DFT results

Y6WO12 in R-3, n-type carriers / HSE06+SOC (remark: The electrons are so heavy that they may hop rather than move in bands, which the calculation assumes) / thermopower at 600 K for a doping level of 1e+18 cm⁻³ -772 uV/K / thermopower at 600 K for a doping level of 1e+19 cm⁻³ -573 uV/K / thermopower at 600 K for a doping level of 1e+20 cm⁻³ -374 uV/K / thermopower at 600 K for a doping level of 1e+21 cm⁻³ -169 uV/K